formula; symmetry; theory; remark; result
MgP2; I4122, no. 98; SG4; doubtful; "ε∞ (isotropic average) 9.343; polarization-averaged long-wavelength refractive index 3.057"
ScKTe2; P-3m1, no. 164; GGA-PBEsol; doubtful; "ε∞ (isotropic average) 8.594; average lattice thermal conductivity at room temperature 3.120 W/(m·K); in-plane (⊥ c) lattice thermal conductivity at room temperature 3.544 W/(m·K); c-axis component of the lattice thermal conductivity tensor at room temperature 2.271 W/(m·K); orientation-averaged phonon thermal conductivity at room temperature for isotopically pure material 3.179 W/(m·K); polarization-averaged long-wavelength refractive index 2.932"
ordered Zn0.5Cd0.5Te; Pmc21, no. 26; r2SCAN meta-GGA; doubtful: two programs disagree under PBEsol; "ε∞ (isotropic average) 7.524; polarization-averaged long-wavelength refractive index 2.743"
ordered Sr0.5Ca0.5TiN2; P4mm, no. 99; GGA-PBEsol; doubtful; "ε∞ (isotropic average) 9.769; average lattice thermal conductivity at room temperature 4.644 W/(m·K); in-plane (⊥ c) lattice thermal conductivity at room temperature 5.189 W/(m·K); c-axis component of the lattice thermal conductivity tensor at room temperature 3.555 W/(m·K); orientation-averaged phonon thermal conductivity at room temperature for isotopically pure material 4.672 W/(m·K); polarization-averaged long-wavelength refractive index 3.126"